Computed values

Within r²SCAN+rVV10, K₃La₂AcS₆ (C2/m) is found to have an electron effective mass of 0.67 m0.

Ba₂PtH₄ (I4/mmm) was studied in r2SCAN, where its formation energy from the elements equals -0.70 eV atom⁻¹.

Within HSE12s, WSi₃C₄ (Amm2) (-1.5% equibiaxial strain in (001)) is found to have a mean atomic volume of 10.8 Å3/atom.

Ba₂MgTe₂Cl₂ (I4/mmm) was studied in BLYP, where its min. optical phonon freq. at Γ (imag. as negative) equals -95.45 cm⁻¹, its orientationally averaged electronic relative permittivity εr,∞ equals 4.483, its orientationally averaged refractive index in the long-wavelength limit equals 2.117 and its double refraction (ne − no) equals -0.261.

C₁₀H₁₁N₃O₅ (P1̄) was studied in r²SCAN+rVV10, where its electron effective mass along a direction 2° from [11̄0] equals 12 m0.

Within BEEF-vdW, TiV₂CN₂ (P3m1) is found to have a DOS spin polarization near EF of 5.77 % and a maximum local spin moment of 0.469 μ_B.

Within PBEsol, Li₂CrF₄ (C2/m) is found to have a mean atomic volume of 10.9 Å3/atom.

Within HSE06, Hᵢ in Bi₂MgO₆ (P4₂/mnm) is found to have a (+/0) thermodynamic transition level above the valence band edge of 1.02 eV and a (+/0) thermodynamic transition level below the conduction band edge of 0.01 eV.

Ti₄Zn₅Ga (C2/m) was studied in r2SCAN, where its calculated VBM–CBM gap equals 0.00 eV.

A neutral Te vacancy in Sr2Bi2O2Te3 (C2/m) (site 4i at 0.37 0 0.28, Te-rich) was studied in r²SCAN+rVV10, where its unrelaxed E_form equals 2.42 eV and its total moment difference (final − initial) equals 0.0 μ_B.

Ta₆WRh (I4/mmm) was studied in r2SCAN, where its formation energy from the elements equals -0.20 eV atom⁻¹.

Within r²SCAN+rVV10, RbKSiSe₃ (C2/m) is found to have a conduction-band effective mass along b of 0.65 m0, an electron effective mass along a direction 21° from [101] of 0.68 m0 and an electron effective mass along a direction 2° from [101̄] of 2.6 m0.